DFT results

Meep, on r²SCAN+U with the gap of HSE06 run on Ba2Ti6O13 [#12] finished: wire-grid extinction ratio (ER) at λ = 248 nm = 15.5 dB, transmittance of the wire-grid polariser at a wavelength of 248 nm = 58 %